MACE-MPA-0+D3(BJ) (machine-learned potential) predicts that monoclinic YSc6N7 (C2/m, monoclinic) has a unit cell volume of 327.5 Å³ and a number of formula units Z of 2.
EAM (force field) gives D023 ZrAl3 (I4/mmm) a unit cell volume of 295.6 Å³ and a number of atoms in the cell of 16.
GGA-PBE predicts that chalcopyrite silver gallium disulfide (I-42d, tetragonal) has a volume of the unit cell of 353.6 Å³ and a number of formula units Z of 4.
r²SCAN predicts that Rb2CdF4 (I4/mmm) has a unit cell volume of 270.4 Å³, a number of formula units Z of 2 and a volume per atom of 19.31 Å³.
SCAN gives hexagonal VWRuC (P-6m2, hexagonal) a unit cell volume of 95.82 Å³ and a number of formula units Z of 2.
r²SCAN predicts that LiAgF2 (Pmn21) has a cell volume (Z = 2) of 102.0 Å³.
PET-OMat-S (machine-learned potential) predicts that orthorhombic PdAu5Zn4 (Cmmm, orthorhombic) has a volume of the conventional unit cell of 324.1 Å³ and a number of formula units Z of 2.
GGA-PBE gives hexagonal MgFe6Ge6 (P6/mmm, hexagonal) a cell volume of 176.5 Å³, a number of formula units Z of 1 and a volume per atom of 13.58 Å³.
HSE gives tetragonal K2Na2Ag2Se3 (I4mm, tetragonal) a unit cell volume of 473.8 Å³ and a number of formula units Z of 2.
r2SCAN+rVV10 gives tetragonal Na5AcBr8 (I-4, tetragonal) a unit cell volume of 775.9 Å³, a number of formula units Z of 2 and a volume per atom of 27.71 Å³.
PBE+D3(BJ) gives cuprite red copper oxide a unit-cell volume of 77.39 Å³, a number of atoms in the cell of 6 and a volume per atom of 12.90 Å³.
mBEEF predicts that orthorhombic YScB4 (Immm, orthorhombic) has a unit-cell volume (12 atoms) of 133.2 Å³.